{"formula": "ZrIr₄Be intermetallic", "sg": "P4/mmm, No. 123", "xc": "r2SCAN meta-GGA", "density [g/cm³]": 17.28, "energy above competing phases [meV/atom]": 19, "cohesive energy [eV/atom]": 7.04, "states at Fermi level [per eV per atom]": 0.55}
{"formula": "GdPt9", "sg": "R-3m", "xc": "DFT (PBE)", "density [g/cm³]": 18.32, "energy above competing phases [meV/atom]": 120, "cohesive energy [eV/atom]": 5.65, "states at Fermi level [per eV per atom]": 1.06}
{"formula": "ruthenium boride RuB", "sg": "P6̄m2, No. 187", "xc": "r2SCAN meta-GGA", "density [g/cm³]": 9.20, "energy above competing phases [meV/atom]": -57, "states at Fermi level [per eV per atom]": 0.26}
{"formula": "V₂AsF₃", "sg": "I4/mmm, No. 139", "xc": "r2SCAN+U", "density [g/cm³]": 4.15, "states at Fermi level [per eV per atom]": 0.276}
{"formula": "Li₂Co₂(SO₄)₃", "sg": "I222, No. 23", "xc": "r2SCAN+U", "density [g/cm³]": 2.84, "energy above competing phases [meV/atom]": 51}
{"formula": "zirconium tantalum carbide Zr₂TaC₃", "sg": "C2/m, No. 12", "xc": "DFT (PBE)", "density [g/cm³]": 8.95, "energy above competing phases [meV/atom]": -8, "cohesive energy [eV/atom]": 8.16, "states at Fermi level [per eV per atom]": 0.25}
{"formula": "CuSeS", "sg": "P213", "xc": "r2SCAN meta-GGA", "density [g/cm³]": 5.47, "energy above competing phases [meV/atom]": 58, "cohesive energy [eV/atom]": 3.26, "states at Fermi level [per eV per atom]": 0.53}
{"formula": "SrNi₆ intermetallic", "sg": "P3̄1m, No. 162", "xc": "DFT (PBEsol)", "density [g/cm³]": 6.75, "states at Fermi level [per eV per atom]": 1.57}
{"formula": "α-LiMgP", "xc": "DFT (PBEsol)", "density [g/cm³]": 1.944, "mean distance to the nearest neighbour [Å]": 2.584, "lattice constant a [Å]": 5.968, "mean distance from the P site to its 8 nearest neighbours [Å]": 2.584, "experimental value": "a = 6.003 Å (MgAgAs type)"}
{"formula": "lithium neodymium tungsten oxide LiNd₂WO₆", "sg": "P2₁/c, No. 14", "xc": "DFT (PBE)", "density [g/cm³]": 7.59, "energy above competing phases [meV/atom]": 85, "states at Fermi level [per eV per atom]": 0.13}
{"formula": "calcium scandium sulfide CaSc₂S₄", "sg": "Fd3̄m, No. 227", "xc": "r2SCAN meta-GGA", "density [g/cm³]": 2.56, "energy above competing phases [meV/atom]": 75, "cohesive energy [eV/atom]": 5.34}
{"formula": "lithium indium hydride Li₃InH", "sg": "Pm3̄m, No. 221", "xc": "DFT (PBE)", "density [g/cm³]": 3.16, "energy above competing phases [meV/atom]": 98, "cohesive energy [eV/atom]": 2.13, "states at Fermi level [per eV per atom]": 0.27}
{"formula": "silver nickel fluoride Ag₂NiF₆", "sg": "C2/m, No. 12", "xc": "r2SCAN+U", "density [g/cm³]": 5.43, "energy above competing phases [meV/atom]": 72, "states at Fermi level [per eV per atom]": 0.02}
{"formula": "gold aluminum selenide AuAlSe₂", "sg": "I4̄2d, No. 122", "xc": "r2SCAN meta-GGA", "density [g/cm³]": 6.55, "energy above competing phases [meV/atom]": 119, "cohesive energy [eV/atom]": 3.58}
{"formula": "potassium palladium antimonide K₂PdSb₂", "sg": "Cmcm, No. 63", "xc": "r2SCAN meta-GGA", "density [g/cm³]": 4.09, "energy above competing phases [meV/atom]": 112, "cohesive energy [eV/atom]": 2.66, "states at Fermi level [per eV per atom]": 0.42}
{"formula": "Ba₃SrZn₂W₂O₁₂", "sg": "R3m, No. 160", "xc": "r2SCAN meta-GGA", "density [g/cm³]": 7.49, "energy above competing phases [meV/atom]": 6, "cohesive energy [eV/atom]": 5.74}
{"formula": "Hf(CN₂)₂", "sg": "Pbcn, No. 60", "xc": "r2SCAN meta-GGA", "density [g/cm³]": 3.80, "energy above competing phases [meV/atom]": 25, "cohesive energy [eV/atom]": 6.45}
{"formula": "Co₃Zn intermetallic", "sg": "Pm3̄m, No. 221", "xc": "r2SCAN meta-GGA", "density [g/cm³]": 8.80, "cohesive energy [eV/atom]": 3.85, "states at Fermi level [per eV per atom]": 0.93}
{"formula": "aluminum chromium oxide AlCrO₃", "sg": "C2/m, No. 12", "xc": "r2SCAN+U", "density [g/cm³]": 4.18, "energy above competing phases [meV/atom]": 23}
{"formula": "CaCuGeH", "sg": "P6̄m2, No. 187", "xc": "DFT (PBE)", "density [g/cm³]": 4.92, "energy above competing phases [meV/atom]": 133, "cohesive energy [eV/atom]": 3.17, "states at Fermi level [per eV per atom]": 0.33}
{"formula": "Tl2Hg3Se4", "sg": "Pnna", "xc": "r2SCAN+rVV10", "density [g/cm³]": 8.57, "energy above competing phases [meV/atom]": 24, "cohesive energy [eV/atom]": 2.28}
{"formula": "KPrGeSe₄", "sg": "P2₁, No. 4", "xc": "r2SCAN meta-GGA", "density [g/cm³]": 4.46, "energy above competing phases [meV/atom]": -29}
{"formula": "AlBAs2", "sg": "I-42d", "xc": "r2SCAN meta-GGA", "density [g/cm³]": 4.35, "energy above competing phases [meV/atom]": 152, "cohesive energy [eV/atom]": 4.10}
{"formula": "W₃Ag intermetallic", "sg": "Cmmm, No. 65", "xc": "DFT (PBEsol)", "density [g/cm³]": 17.21, "mean distance to the nearest neighbour [Å]": 2.713, "lattice constant a [Å]": 3.176, "lattice constant b [Å]": 4.399, "lattice constant c [Å]": 9.107, "mean distance from the W site to its first shell of neighbours [Å]": 2.879}
{"formula": "potassium nickel fluoride K₃NiF₆", "sg": "R3̄m, No. 166", "xc": "r2SCAN+U", "density [g/cm³]": 2.83}
{"formula": "Ti₂MoSn intermetallic", "sg": "Fm3̄m, No. 225", "xc": "r2SCAN meta-GGA", "density [g/cm³]": 7.58, "cohesive energy [eV/atom]": 4.84, "states at Fermi level [per eV per atom]": 0.31}
{"formula": "lithium rhodium arsenide LiRh₂As", "sg": "Fm3̄m, No. 225", "xc": "r2SCAN meta-GGA", "density [g/cm³]": 9.41, "energy above competing phases [meV/atom]": -36, "cohesive energy [eV/atom]": 4.40, "states at Fermi level [per eV per atom]": 0.35}
{"formula": "titanium manganese iron silicide TiMnFe₄Si₂", "sg": "P4/mmm, No. 123", "xc": "r2SCAN meta-GGA", "density [g/cm³]": 7.23, "cohesive energy [eV/atom]": 4.82, "states at Fermi level [per eV per atom]": 0.554}
{"formula": "B2AlP2Sb", "sg": "I-4m2", "xc": "DFT (PBEsol)", "density [g/cm³]": 3.901, "mean distance to the nearest neighbour [Å]": 2.135, "lattice constant a [Å]": 3.558, "lattice constant c [Å]": 15.62, "mean distance from the B site to its 4 nearest neighbours [Å]": 2.152}
{"formula": "Co₂PdPt intermetallic", "sg": "P4/mmm, No. 123", "xc": "r2SCAN meta-GGA", "density [g/cm³]": 13.05, "energy above competing phases [meV/atom]": 46, "cohesive energy [eV/atom]": 4.86, "states at Fermi level [per eV per atom]": 0.70}
{"formula": "LiScCo₄ intermetallic", "sg": "F4̄3m, No. 216", "xc": "r2SCAN meta-GGA", "density [g/cm³]": 6.11, "cohesive energy [eV/atom]": 4.17, "states at Fermi level [per eV per atom]": 0.664}
{"formula": "barium iridium germanide Ba₄Ir₃Ge₅", "sg": "R3, No. 146", "xc": "DFT (PBE)", "density [g/cm³]": 7.70, "cohesive energy [eV/atom]": 4.60, "states at Fermi level [per eV per atom]": 0.48}